First-principles data

According to r2SCAN, Nb$_2$CoRh [P4/mmm, #123] has a distance to the convex hull of 70 meV atom⁻¹, a cohesive energy per atom of 5.98 eV/atom, an electronic DOS g(E$_F$) of 0.74 per eV per atom, a γ$_{bare}$ of 7.00 mJ/(mol K²) and a theoretical density of 9.59 g cm⁻³.